Computed values

r2SCAN gives monoclinic intermetallic Rh8Ir2Pt in C2/m a volume of 14 Å³ per atom.
r2SCAN+rVV10 predicts that orthorhombic intermetallic BaBi5 in Immm has a barium 5p occupation number per atom of 6.0, a Ba 5p-band center vs. E_F (occupied states) of -14.17 eV, a bismuth 6s occupation number per atom of 1.9, a Bi 6s-band center vs. E_F (occupied states) of -10.91 eV, a bismuth 6p occupation number per atom of 3.3 and a Bi 6p-band center vs. E_F (occupied states) of -2.66 eV.
LDA gives A15 IrMo3 (at 7.5 GPa) a volume of 15 Å³ per atom.
HSE06 predicts that orthorhombic FeTa2S5 (iron tantalum sulfide) in Cmcm has a calculated E_g (1L) of 0.00 eV.
r2SCAN+rVV10 with HSE06 band edges gives a tin monovacancy in monoclinic GeS3Sn in P21/c (remark: further charges may be stable) a number of unpaired electrons per defect of charge +2 of 0.00, a number of unpaired electrons per defect of charge 0 of 0.00, a number of unpaired electrons per defect of charge -1 of 1 and a number of unpaired electrons per defect of charge -2 of 0.00.
r2SCAN+rVV10 with HSE06 band edges predicts that a zinc dopant on a gallium site in monoclinic gallium sesquitelluride (Ga2Te3) in Cc (4a position (0, 0.09, 0), optimal growth conditions for forming this defect) has a defect formation energy at the valence band maximum (q = 0) of 0.77 eV and a defect formation energy at the valence band maximum (q = -1) of 0.79 eV.
PBEsol predicts that orthorhombic BrF2IRb2 in Cmcm has a formation energy per atom of -1.9 eV/atom.
r2SCAN gives Mn3IrGe in P213 a Ge quadrupolar coupling magnitude of 17.7 MHz and a max. NQR freq. (Ge) of 2.92 MHz.
HSE06 gives the tetragonal MgSiAs2 (001)/cubic InP (100) heterojunction, fit 2 (remark: not checked against measurements) a valence-band edge of MgSiAs2 above that of InP of 0.11 eV and a conduction-band edge of MgSiAs2 above that of InP of 0.48 eV.
r2SCAN+D3(BJ) predicts that trigonal SSe5Zr3 in P3m1 (at 2 GPa) has a lowest optical phonon frequency at Γ (imaginary shown as negative) of 28.12 cm-1.
rev-vdW-DF2 predicts that orthorhombic intermetallic Sc4AgAl3 in Pmmm has a volume of 19 Å³ per atom.
r2SCAN predicts that orthorhombic intermetallic CuAu5In2 in Pmm2 (ε_biax = +2% in the (010) plane, all other strains zero) has an avg. NN distance r_NN of 2.844 Å, a shortest In–neighbor distance in the first coordination shell of 2.881 Å and a distance from indium to the furthest atom in its first coordination sphere of 3.097 Å.